DFT results

r2SCAN run on K6PaO6 [R-3] finished: magnetic polarization J = 0.046 T
PBEsol run on (100) SrCo₂Sb₂ surface [I4/mmm, #139], slab thickness = 8.6 Å finished: total magnetic moment per atom = 0.25 Bohr magnetons per atom
r2SCAN run on RbFeIrAs₂ [I-4m2, #119] finished: iron 3d density of states at the Fermi energy per eV per iron atom = 0.19, iridium 5d density of states at the Fermi energy per eV per iridium atom = 0.16, arsenic 4s density of states at the Fermi energy per eV per arsenic atom = 0.005, arsenic 4p density of states at the Fermi energy per eV per arsenic atom = 0.079
PBEsol run on CaSe₂ [C2/c, #15] finished: atomic volume = 24.8 Å3/atom
PBEsol run on Ag₆In [C2/m, #12], with the lattice vectors of Ag₆Al finished: lowest zone-centre optic mode frequency (negative when imaginary) = 81.68 cm⁻¹
r2SCAN run on TiWMoMn [F-43m, #216] finished: E_f = -0.05 eV per atom
r2SCAN run on Sc3Ir7B2 [Cmmm] finished: principal EFG component Vzz at the B site = 0.12 ×10²¹ V/m², absolute value of eQV_zz/h at the boron nucleus = 0.123 MHz, highest nuclear quadrupole resonance frequency of boron = 0.062 MHz
r2SCAN run on Ti₃Mn₂Ga [P4/mmm, #123] finished: first-neighbor distance r(Ti–Mn) = 2.51 angstrom, first-neighbor distance r(Ti–Ga) = 2.73 angstrom
PBEsol run on BaSrHgPb [F-43m, #216] finished: lowest zone-centre optic mode frequency (negative when imaginary) = 41.14 cm⁻¹
r2SCAN+U run on Co2SiO4 [Fd-3m] finished: B0 = 212 GPa [lab value: bulk modulus 219 GPa (γ (spinel), 298 K, isothermal, K' fixed at 4.0, X-ray diffraction)]
HSE06+D3 run on SbTeBr [P3m1], on the lattice of SbSeBr finished: strong-absorption onset (α = 10 μm⁻¹) = 1.953 eV, optical reflectivity at a wavelength of 589 nm = 38.69 %, refractive index at 589 nm = 4.145, imaginary refractive index (589 nm) = 0.757, refractive index at 193 nm = 0.906, imaginary refractive index (193 nm) = 2.156
HSE06 run on Na₃Y₂PuTe₆ [C2/m, #12] finished: calculated direct band gap = 1.98 eV
HSE06 run on La₃YGa₄ [P4/mmm, #123], neutral carbon at an interstitial site, simulation box of 32 atoms finished: N(E) within ~0.4 eV of EF = 0.426 states/eV per atom
r2SCAN with HSE06 band edges run on W₃In on a SiO₂ substrate (remark: a learned potential made the glass; doubtful) finished: φBp = 5.129 eV
r2SCAN run on Sr₃In₂Al₂ [C2/m, #12] finished: strontium 4d density of states at the Fermi energy per eV per strontium atom = 0.35, indium 5s density of states at the Fermi energy per eV per indium atom = 0.024, indium 5p density of states at the Fermi energy per eV per indium atom = 0.54, aluminum 3p density of states at the Fermi energy per eV per aluminum atom = 0.27
r2SCAN+rVV10 run on C2/c Nb2O5(100) on Pnna BiNbO4(010) finished: work of separation = 1.09 J/m2, minimum distance across the interface d_min = 2.19 angstrom, interfacial dipole = 2.08 eV
r2SCAN run on MnCu₆Au₅ [Immm, #71] finished: worst-axis resistivity scaling figure of merit ρ0 × λ = 10.7 ×10⁻¹⁶ Ω m², spin polarization of the current = 40 %
r2SCAN run on Rh₂AuBi₂ [P4/mbm, #127] finished: principal EFG component Vzz at the Rh site = -1.81 ×10²¹ V/m², principal EFG component Vzz at the Bi site = 31.0 ×10²¹ V/m², (Vxx − Vyy)/Vzz at the Bi site = 0.53, absolute value of eQV_zz/h at the bismuth nucleus = 316 MHz, highest nuclear quadrupole resonance frequency of bismuth = 51.5 MHz
r2SCAN run on Rh₆CuIn₅ [Cmmm, #65] finished: C44 = 94.1 GPa, C55 = 94.9 GPa, C66 = 50.9 GPa
r2SCAN run on TiCuAl₂ [P4/mmm, #123] finished: interband imaginary permittivity ε″ at 0.5 eV = 27, interband imaginary permittivity ε″ at 0.75 eV = 23, interband imaginary permittivity ε″ at 1 eV = 23, interband imaginary permittivity ε″ at 1.25 eV = 22, interband imaginary permittivity ε″ at 1.5 eV = 17, interband imaginary permittivity ε″ at 2 eV = 15
r2SCAN run on CuBeF₅ [C2/c, #15] finished: spacing between the uppermost valence band and the next one of like spin = 0.01 eV
r2SCAN run on Mg₃MnNi₄ [Im-3m, #229] finished: site magnetic moment (max.) = 3.77 μ_B, magnetic polarization J = 0.60 T, absolute spin polarisation at the Fermi level = 4 %, min(E_non-FM) − EFM = 49.7 meV per magnetic atom
r2SCAN with HSE06 band edges run on Ag2GaAlO4 [P-3m1], Ga vacancy, in equilibrium with the phases into which the crystal would decompose (remark: further charges may be stable) finished: formation energy at the VBM for charge state +1 = 5.74 eV, formation energy at the VBM for charge state -1 = 6.95 eV, formation energy at the VBM for charge state -2 = 7.31 eV, formation energy at the VBM for charge state -3 = 8.57 eV
r2SCAN run on (100) ZnGa₂SnN₄ surface [I-4, #82] finished: surface energy γ = 1.85 J/m2